Simulation summary

Crystal, Space group, Theory, Modulus of elasticity in shear [GPa], Modulus of elasticity in tension [GPa]
YCu2Ge2, I4/mmm, r2SCAN, 62, 156